First-principles data

Calculations on the Hf 4f core level of HfMoGe (Pnma) (reference: hafnium, in space group 194) with DFT-r2SCAN yield an electron binding energy with the Fermi level taken as zero of 14.63 eV, a BE shift of 0.43 eV, an initial-state CLS of 0.29 eV and a final-state relaxation component of ΔBE of 0.14 eV.
Calculations on the XPS Ag 3d signal of rhombohedral silver gold antimonide Ag6Au12Sb (R-3, #148) (reference: silver, in space group 225) with DFT-r2SCAN yield an electron binding energy with the Fermi level taken as zero of 368.14 eV, a BE shift of -0.16 eV, an initial-state CLS of -0.25 eV and a final-state relaxation component of ΔBE of 0.08 eV.
Calculations on the XPS Fe 2p signal of antiperovskite Fe3PdN (reference: LaFePO, in space group 129) with DFT-r2SCAN yield an electron binding energy with the Fermi level taken as zero of 707.32 eV, a BE shift of 0.52 eV, an initial-state CLS of 0.83 eV and a final-state relaxation component of ΔBE of -0.31 eV.
With DFT-r2SCAN, we obtain for the XPS Sc 2p signal of cubic Sc3Se3S (I4132, #214) (reference: scandium, in space group 194) an electron binding energy with the Fermi level taken as zero of 399.56 eV, a BE shift of 1.26 eV, an initial-state CLS of 1.43 eV and a final-state relaxation component of ΔBE of -0.17 eV.
Calculations on the Sn 3d core level of CoSn3 (Cmce) (reference: white tin, in space group 141) with DFT-r2SCAN yield an electron binding energy with the Fermi level taken as zero of 485.05 eV, a BE shift of 0.15 eV, an initial-state CLS of -0.01 eV and a final-state relaxation component of ΔBE of 0.16 eV.